Computed values

Formula & Space group & Theory & Remark & Formation energy [eV per atom] & experiment \\
\hline
Cu2Sb & P4/nmm & vdW-DF-cx & doubtful: it includes the strain energy of another functional's geometry & 0.07 & formation enthalpy = -12.6 kJ/mol, or -0.0435 eV/atom (γ) \\